{"formula": "CoIr₃Sb₄Te₄", "sg": "R3", "case": "under biaxial strain of +2.4% in the (0001) plane", "xc": "PET-OMat-S (machine-learned potential)", "min. optical phonon freq. at Γ (imag. as negative) [cm^-1]": 82.60}
{"formula": "CsRbHOCl", "sg": "P1", "case": "(001) in-plane biaxial strain of +1.5%, no out-of-plane cell relaxation", "xc": "GAM", "min. optical phonon freq. at Γ (imag. as negative) [cm^-1]": 37.67}
{"formula": "CdZn3Se2Te2", "sg": "Pm", "case": "-2.4% biaxial strain in the (010) plane", "xc": "PBEsol", "min. optical phonon freq. at Γ (imag. as negative) [cm^-1]": 35.40}
{"formula": "RbNa2TaSe4", "sg": "I-42m", "case": "at 2 GPa", "xc": "PBEsol", "min. optical phonon freq. at Γ (imag. as negative) [cm^-1]": 38.00, "average electronic part of the relative permittivity": 4.823, "directionally averaged long-wavelength refractive index": 2.196, "refractive index difference ne − no": 0.001}
{"formula": "MnNi₂", "sg": "Fd-3m", "xc": "PET-OMat-S (machine-learned potential)", "remark": "not the ground state", "min. optical phonon freq. at Γ (imag. as negative) [cm^-1]": 28.61}
{"formula": "ZnCrF₆", "sg": "R-3", "case": "uniaxial strain ∥ [0001]: +1.2%", "xc": "HSE06", "min. optical phonon freq. at Γ (imag. as negative) [cm^-1]": 92.48}
{"formula": "strontium metaphosphate (SrP₂O₆)", "sg": "P-31m", "xc": "r²SCAN+D4", "min. optical phonon freq. at Γ (imag. as negative) [cm^-1]": 136.8, "average electronic part of the relative permittivity": 2.989, "directionally averaged long-wavelength refractive index": 1.729, "refractive index difference ne − no": -0.051, "measured": "SrP2O6 (amorphous): refractive index 1.5614 (at 546 nm, metaphosphate glass)"}
{"formula": "Al₃BN₄", "sg": "P-43m", "xc": "r2SCAN", "min. optical phonon freq. at Γ (imag. as negative) [cm^-1]": 350.2}
{"formula": "PtAgZn₂", "sg": "Fm-3m", "xc": "HISS", "min. optical phonon freq. at Γ (imag. as negative) [cm^-1]": 103.5}
{"formula": "Li₂TlAlSe₂S₂", "sg": "C2", "xc": "HSE06", "min. optical phonon freq. at Γ (imag. as negative) [cm^-1]": 69.15}
{"formula": "NiCu₂", "sg": "P-3m1", "case": "uniaxial strain ∥ [11-20]: +0.75%", "xc": "r2SCAN", "min. optical phonon freq. at Γ (imag. as negative) [cm^-1]": 106.7}
{"formula": "pyrochlore scandium pyrosilicate", "case": "P = 2 GPa", "xc": "r2SCAN", "remark": "doubtful: two programs disagree under PBEsol", "min. optical phonon freq. at Γ (imag. as negative) [cm^-1]": 24.49}
{"formula": "CrCu₃", "sg": "Fm-3m", "xc": "AM05", "remark": "not the ground state", "min. optical phonon freq. at Γ (imag. as negative) [cm^-1]": 169.9}
{"formula": "NaMgRhH₆", "sg": "F-43m", "xc": "MACE-MPA-0 (machine-learned potential)", "min. optical phonon freq. at Γ (imag. as negative) [cm^-1]": -100.4}
{"formula": "Rb₃K₃TeS₂Se₃", "sg": "R3", "case": "uniaxial strain ∥ [1-100]: -1.5%", "xc": "HSE06", "min. optical phonon freq. at Γ (imag. as negative) [cm^-1]": 42.07}
{"formula": "Au6As2O6SeS", "sg": "R3", "case": "on the lattice of Ag6As2O6SeS", "xc": "r2SCAN", "min. optical phonon freq. at Γ (imag. as negative) [cm^-1]": 34.08}
{"formula": "BaReN₃", "sg": "Cmcm", "xc": "SevenNet-l3i5 (machine-learned potential)", "min. optical phonon freq. at Γ (imag. as negative) [cm^-1]": 52.30}
{"formula": "Eu₂FeH₆", "sg": "Fm-3m", "case": "under biaxial strain of +0.5% in the (001) plane", "xc": "N12", "min. optical phonon freq. at Γ (imag. as negative) [cm^-1]": 110.9}
{"formula": "MgCd₂S₂Se", "sg": "Imm2", "case": "P = 3 GPa", "xc": "r2SCAN", "min. optical phonon freq. at Γ (imag. as negative) [cm^-1]": 44.77}
{"formula": "WZnAl₂", "sg": "I4/mmm", "xc": "HSE06", "min. optical phonon freq. at Γ (imag. as negative) [cm^-1]": 127.8}
{"formula": "Ca₄PtPd", "sg": "C2/m", "xc": "PBEsol", "min. optical phonon freq. at Γ (imag. as negative) [cm^-1]": 23.52}
{"formula": "RbRhTe₂", "sg": "R-3m", "xc": "PET-OMat-S (machine-learned potential)", "min. optical phonon freq. at Γ (imag. as negative) [cm^-1]": 57.78, "directionally averaged lattice thermal conductivity κL at 300 K [W/m-K]": 2.374, "lattice thermal conductivity κ⊥ (normal to c) at 300 K [W/m-K]": 3.066, "lattice thermal conductivity κL along c at 300 K [W/m-K]": 0.990, "directionally averaged lattice thermal conductivity at 300 K without isotope scattering [W/m-K]": 2.389}
{"formula": "AgZn₂AlO₄", "sg": "I-42m", "xc": "SevenNet-0 (machine-learned potential)", "min. optical phonon freq. at Γ (imag. as negative) [cm^-1]": 67.79}
{"formula": "Rb₄AuCl₃", "sg": "Cmmm", "xc": "r2SCAN", "min. optical phonon freq. at Γ (imag. as negative) [cm^-1]": 31.31, "average electronic part of the relative permittivity": 2.562, "directionally averaged long-wavelength refractive index": 1.601}